CoNi5 [P-6m2] / PBEsol+DMFT / electronic specific heat coefficient: 112.98 mJ/(mol K²)
MoCoCu2 [P4/mmm] / PBEsol+DMFT / electronic specific heat coefficient: 21.136 mJ/(mol K²)
BaNi3Si [P4/nmm] / PBEsol+DMFT / electronic specific heat coefficient: 11.475 mJ/(mol K²)
VCuIn2 [P4/mmm] / PBEsol+DMFT / electronic specific heat coefficient: 11.860 mJ/(mol K²)